compound; space group; method; result
TlCr2V3S8; Cm; r²SCAN; "volume of the conventional unit cell 517.4 Å³; number of formula units Z 2; volume per atom 18.48 Å³"
CsPa2Sc2As5; R-3m; GGA-PBE; volume of the conventional unit cell (hexagonal axes, 30 atoms) 782.7 Å³